Computed values

| crystal | symmetry | case | method | remark | result |
|---|---|---|---|---|---|
| CoPt3 | Pm-3m | Mo substituting for Pt, 1 in 24 | PBEsol+DMFT | - | largest long-lived d-shell local moment in the paramagnetic state 1.575 Bohr magnetons; largest instantaneous d-shell moment m_inst 1.894 Bohr magnetons |
| WMo₂CrN₄ | P-6m2 | - | PBEsol+DMFT | - | largest long-lived d-shell local moment in the paramagnetic state 0.605 Bohr magnetons; largest instantaneous d-shell moment m_inst 1.991 Bohr magnetons; mass enhancement m*/m 1.366 |
| Mg₂RuH₆ | Fm-3m | [111] axis strained uniaxially by -1% | PBEsol+DMFT | - | largest long-lived d-shell local moment in the paramagnetic state 0.034 Bohr magnetons; largest instantaneous d-shell moment m_inst 1.198 Bohr magnetons |
| VIr3 | Pm-3m | Mg substituting for V, 1 in 8 | PBEsol+DMFT | - | largest long-lived d-shell local moment in the paramagnetic state 0.095 Bohr magnetons; largest instantaneous d-shell moment m_inst 1.821 Bohr magnetons |
| Cd2LaRh | Cmcm | +1% uniaxial strain along [010] | PBEsol+DMFT | - | largest long-lived d-shell local moment in the paramagnetic state 0.030 Bohr magnetons; largest instantaneous d-shell moment m_inst 1.089 Bohr magnetons; mass enhancement m*/m 1.036 |
| MnRuCoGa | R3m | - | PBEsol+DMFT | - | largest long-lived d-shell local moment in the paramagnetic state 3.062 Bohr magnetons; largest instantaneous d-shell moment m_inst 3.334 Bohr magnetons |
| TiTaCr₂C₄ | R-3m | constrained to the ZrTaCr₂C₄ lattice | PBEsol+DMFT | - | largest long-lived d-shell local moment in the paramagnetic state 1.200 Bohr magnetons; largest instantaneous d-shell moment m_inst 2.210 Bohr magnetons; mass enhancement m*/m 2.425 |
| RhNiCu2 | R-3m | (11-20) surface, 3.9 Å film | PBEsol+DMFT | - | largest long-lived d-shell local moment in the paramagnetic state 0.615 Bohr magnetons; largest instantaneous d-shell moment m_inst 1.241 Bohr magnetons |
| Ta3FeCo7Sn | R3m | at 6 GPa | PBEsol+DMFT | - | largest long-lived d-shell local moment in the paramagnetic state 0.822 Bohr magnetons; largest instantaneous d-shell moment m_inst 1.922 Bohr magnetons; mass enhancement m*/m 1.514 |
| cubic VC | - | - | PBEsol+DMFT | - | largest long-lived d-shell local moment in the paramagnetic state 0.120 Bohr magnetons; largest instantaneous d-shell moment m_inst 1.723 Bohr magnetons; mass enhancement m*/m 1.179 |
| Cr₄In | I4/m | - | PBEsol+DMFT | not the ground state | largest long-lived d-shell local moment in the paramagnetic state 0.277 Bohr magnetons; largest instantaneous d-shell moment m_inst 2.019 Bohr magnetons; mass enhancement m*/m 1.361 |
| Co₅In₃ | Im-3m | - | PBEsol+DMFT | - | largest long-lived d-shell local moment in the paramagnetic state 1.834 Bohr magnetons; largest instantaneous d-shell moment m_inst 1.969 Bohr magnetons |
| Fe₄STe₃ | P4mm | biaxially strained by +3% in the (001) plane | PBEsol+DMFT | - | largest long-lived d-shell local moment in the paramagnetic state 1.823 Bohr magnetons; largest instantaneous d-shell moment m_inst 2.368 Bohr magnetons; mass enhancement m*/m 3.755 |
| Nb₃S₂Te₄ | P3m1 | - | PBEsol+DMFT | - | largest long-lived d-shell local moment in the paramagnetic state 0.296 Bohr magnetons; largest instantaneous d-shell moment m_inst 1.756 Bohr magnetons; mass enhancement m*/m 1.146 |
| Co₄Pt(110) surface | I4/m | slab thickness = 12.0 Å | PBEsol+DMFT | - | largest long-lived d-shell local moment in the paramagnetic state 1.657 Bohr magnetons; largest instantaneous d-shell moment m_inst 1.906 Bohr magnetons; mass enhancement m*/m 3.250 |
| NiGe₂SeTe₂ | I4/mmm | - | PBEsol+DMFT | not the ground state | largest long-lived d-shell local moment in the paramagnetic state 0.757 Bohr magnetons; largest instantaneous d-shell moment m_inst 1.067 Bohr magnetons; mass enhancement m*/m 3.348 |